First-principles data

* SrBiCuS3 [P21/m]: DFT (r2SCAN) phonon entropy Sph(50 K) 32.4 J/(mol K), phonon entropy Sph(100 K) 87.0 J/(mol K), phonon entropy Sph(200 K) 170.4 J/(mol K), phonon entropy Sph(298 K) 225.6 J/(mol K), phonon entropy Sph(600 K) 327.0 J/(mol K), phonon entropy Sph(1000 K) 403.2 J/(mol K)
* LiCaSb [Pnma]: DFT (r2SCAN) phonon entropy Sph(50 K) 10.2 J/(mol K), phonon entropy Sph(100 K) 33.0 J/(mol K), phonon entropy Sph(200 K) 70.5 J/(mol K), phonon entropy Sph(298 K) 96.9 J/(mol K), phonon entropy Sph(600 K) 147.0 J/(mol K), phonon entropy Sph(1000 K) 184.5 J/(mol K)
* LaAuO2 [Immm]: DFT (r2SCAN) phonon entropy Sph(50 K) 16.8 J/(mol K), phonon entropy Sph(100 K) 43.2 J/(mol K), phonon entropy Sph(200 K) 86.0 J/(mol K), phonon entropy Sph(298 K) 118.0 J/(mol K), phonon entropy Sph(600 K) 181.6 J/(mol K), phonon entropy Sph(1000 K) 231.2 J/(mol K)
* YMnAlS4 [Imma]: DFT (r2SCAN) phonon entropy Sph(50 K) 17.5 J/(mol K), phonon entropy Sph(100 K) 60.2 J/(mol K), phonon entropy Sph(200 K) 140.7 J/(mol K), phonon entropy Sph(298 K) 200.2 J/(mol K), phonon entropy Sph(600 K) 315.7 J/(mol K), phonon entropy Sph(1000 K) 403.2 J/(mol K)
* Ba4Sb2O [I4mm]: r2SCAN+rVV10 phonon entropy Sph(50 K) 65.8 J/(mol K), phonon entropy Sph(100 K) 151.2 J/(mol K), phonon entropy Sph(200 K) 258.3 J/(mol K), phonon entropy Sph(298 K) 324.8 J/(mol K), phonon entropy Sph(600 K) 445.2 J/(mol K), phonon entropy Sph(1000 K) 534.1 J/(mol K)
* BaBi2Ga2O7 [C2]: DFT (r2SCAN) phonon entropy Sph(50 K) 50 J/(mol K), phonon entropy Sph(100 K) 121 J/(mol K), phonon entropy Sph(200 K) 236 J/(mol K), phonon entropy Sph(298 K) 324 J/(mol K), phonon entropy Sph(600 K) 508 J/(mol K), phonon entropy Sph(1000 K) 655 J/(mol K)
* LiCdPO4 [Pna21]: DFT (r2SCAN) phonon entropy Sph(50 K) 9.8 J/(mol K), phonon entropy Sph(100 K) 35.7 J/(mol K), phonon entropy Sph(200 K) 88.2 J/(mol K), phonon entropy Sph(298 K) 131.6 J/(mol K), phonon entropy Sph(600 K) 229.6 J/(mol K), phonon entropy Sph(1000 K) 311.5 J/(mol K)
* NaB(OH)4 [P21/c]: r2SCAN+rVV10 phonon entropy Sph(50 K) 8 J/(mol K), phonon entropy Sph(100 K) 29 J/(mol K), phonon entropy Sph(200 K) 75 J/(mol K), phonon entropy Sph(298 K) 117 J/(mol K), phonon entropy Sph(600 K) 222 J/(mol K), phonon entropy Sph(1000 K) 319 J/(mol K); vs experimental value: NaB(OH)4 (P-1): standard entropy = 37 cal/(mol K) (298 K)
* BAsO3 [P21/c]: r2SCAN+rVV10 phonon entropy Sph(50 K) 8.0 J/(mol K), phonon entropy Sph(100 K) 24.5 J/(mol K), phonon entropy Sph(200 K) 56.5 J/(mol K), phonon entropy Sph(298 K) 84.5 J/(mol K), phonon entropy Sph(600 K) 149.0 J/(mol K), phonon entropy Sph(1000 K) 206.0 J/(mol K)
* H-type lanthanum pyrosilicate (La2Si2O7) [P-1]: DFT (r2SCAN) phonon entropy Sph(50 K) 15 J/(mol K), phonon entropy Sph(100 K) 55 J/(mol K), phonon entropy Sph(200 K) 138 J/(mol K), phonon entropy Sph(298 K) 206 J/(mol K), phonon entropy Sph(600 K) 360 J/(mol K), phonon entropy Sph(1000 K) 490 J/(mol K)
* Tm(OH)2Cl [Pnma]: r2SCAN+rVV10 phonon entropy Sph(50 K) 8.4 J/(mol K), phonon entropy Sph(100 K) 28.8 J/(mol K), phonon entropy Sph(200 K) 70.8 J/(mol K), phonon entropy Sph(298 K) 105.6 J/(mol K), phonon entropy Sph(600 K) 183.6 J/(mol K), phonon entropy Sph(1000 K) 247.8 J/(mol K)
* cubic Ni3B7O13I boracite: r2SCAN+U phonon entropy Sph(50 K) 24 J/(mol K), phonon entropy Sph(100 K) 72 J/(mol K), phonon entropy Sph(200 K) 182 J/(mol K), phonon entropy Sph(298 K) 293 J/(mol K), phonon entropy Sph(600 K) 581 J/(mol K), phonon entropy Sph(1000 K) 847 J/(mol K)
* Ba2Sc2(B2O5)(BO3)2 [C2/c]: DFT (r2SCAN) phonon entropy Sph(50 K) 30 J/(mol K), phonon entropy Sph(100 K) 97 J/(mol K), phonon entropy Sph(200 K) 228 J/(mol K), phonon entropy Sph(298 K) 338 J/(mol K), phonon entropy Sph(600 K) 589 J/(mol K), phonon entropy Sph(1000 K) 806 J/(mol K)
* pyrochlore mercury pyroantimonate (Hg2Sb2O7): DFT (r2SCAN) phonon entropy Sph(50 K) 25 J/(mol K), phonon entropy Sph(100 K) 75 J/(mol K), phonon entropy Sph(200 K) 169 J/(mol K), phonon entropy Sph(298 K) 248 J/(mol K), phonon entropy Sph(600 K) 414 J/(mol K), phonon entropy Sph(1000 K) 548 J/(mol K)
* CuAu-I-type MnPd: DFT (r2SCAN) phonon entropy Sph(50 K) 4.8 J/(mol K), phonon entropy Sph(100 K) 20.2 J/(mol K), phonon entropy Sph(200 K) 47.4 J/(mol K), phonon entropy Sph(298 K) 65.8 J/(mol K), phonon entropy Sph(600 K) 99.6 J/(mol K), phonon entropy Sph(1000 K) 124.8 J/(mol K)
* Al2CrS4 [I-4]: DFT (r2SCAN) phonon entropy Sph(50 K) 16.8 J/(mol K), phonon entropy Sph(100 K) 53.2 J/(mol K), phonon entropy Sph(200 K) 123.9 J/(mol K), phonon entropy Sph(298 K) 179.9 J/(mol K), phonon entropy Sph(600 K) 291.2 J/(mol K), phonon entropy Sph(1000 K) 378.7 J/(mol K)